Zr0.55Al0.10Ni0.05Cu0.30 (amorphous, rapidly quenched ribbon, includes glassy linear term) by measurement -> Sommerfeld coefficient 3.84 mJ/(mol K²)
Cs (bcc, approximate) by measurement -> Sommerfeld coefficient 3.2 mJ/(mol K²)
Zn (low-temperature linear term, rough value) by measurement -> Sommerfeld coefficient 0.586 mJ/(mol K²)
Mo0.298Re0.288Ru0.361Pd0.010Pt0.043 (hcp) by measurement -> Sommerfeld coefficient 3.55 mJ/(mol K²)
UAgCu4 (F-43m, AuBe5 type) by measurement -> Sommerfeld coefficient 310.2 mJ/(mol K²)
CeIr2 (Fd-3m, MgCu2 type) by measurement -> Sommerfeld coefficient 24 mJ/(mol K²)
MnSi by measurement -> Sommerfeld coefficient 36 mJ/(mol K²)
La by measurement -> Sommerfeld coefficient 9.8 mJ/(mol K²)
Tl by measurement -> Sommerfeld coefficient 1.46 mJ/(mol K²)
CeAl2 (linear term below 1 K) by measurement -> Sommerfeld coefficient 200.1 mJ/(mol K²)
Mo2C (α, orthorhombic, nominal composition Mo0.65C0.35) by measurement -> Sommerfeld coefficient 6.81 mJ/(mol K²)
La0.95Ce0.05Pd3 (Pm-3m, AuCu3 type, fit including spin-fluctuation T^2 ln T term) by measurement -> Sommerfeld coefficient 7.96 mJ/(mol K²)
Fe by measurement -> Sommerfeld coefficient 4.78 mJ/(mol K²)
V by measurement -> Sommerfeld coefficient 8.87 mJ/(mol K²)
Fe by measurement -> Sommerfeld coefficient 5 mJ/(mol K²)
Cr by measurement -> Sommerfeld coefficient 1.51 mJ/(mol K²)